Calculated properties

According to r2SCAN+rVV10, a neutral chlorine vacancy (4-fold site) in orthorhombic plumbous chloride (Cl-rich limit, 24-atom supercell) (remark: doubtful: it includes the strain energy of another functional's geometry) has a formation energy of 3.48 eV.

According to PET-OMat-S (machine-learned potential), a neutral nickel vacancy (16-fold site) in AuBe5-type Ni5Zr in F-43m (Zr-rich limit, 24-atom supercell) has a formation energy of 1.16 eV.

At the r2SCAN+U level, a neutral O vacancy in ZnMnO3 in R-3 (O-rich) shows a formation energy of 3.21 eV.

According to DFT-PBE, a neutral Sn vacancy (site 3 of 3) in SnSiGe2 in P1 (24-atom cell, from the pure elements) (remark: doubtful) has a formation energy of 2.12 eV.

According to DFT (r2SCAN), a neutral Al vacancy (next to 4 As) in Al3PAs2 in I-4m2 (30-atom cell, from the pure elements) has a formation energy of 4.61 eV.

According to DFT-PBEsol, a neutral Sb vacancy (site 1 of 2) in Ga3SbAs2 in P3m1 (48-atom cell, from the pure elements) has a formation energy of 2.25 eV.

At the LAK level, a neutral hafnium vacancy in hafnium(IV) oxide in P4_2/nmc (Hf-rich limit, 24-atom supercell) (remark: doubtful: it includes the strain energy of another functional's geometry) shows a formation energy of 16.95 eV.

At the DFT (r2SCAN) level, the neutral hydrogen interstitial in columbium carbide in P6_3/mmc (Nb-rich limit, 36-atom supercell) (remark: doubtful: it includes the strain energy of another functional's geometry) shows a formation energy of 0.96 eV.

At the SevenNet-0 (machine-learned potential) level, a neutral hydrogen vacancy (next to 2 Cs and 4 Rb) in ordered Cs0.25Rb0.75H in Pm-3m (vs. pure elements, 32 atoms/cell) shows a formation energy of 0.33 eV.

According to DFT-PBE, a neutral manganese interstitial in manganous sulfide in Cmc2_1 (S-rich limit, 32-atom supercell) has a formation energy of 2.97 eV.

At the RPBE level, a neutral antimony vacancy in pyrochlore sodium metaantimonate (vs. pure elements, 40 atoms/cell) (remark: doubtful: it includes the strain energy of another functional's geometry) shows a formation energy of 11.21 eV.

At the RPBE level, a neutral sulfur-on-mercury antisite in ordered Hg0.5Zn0.5S in R3m (vs. pure elements, 28 atoms/cell) shows a formation energy of 2.73 eV.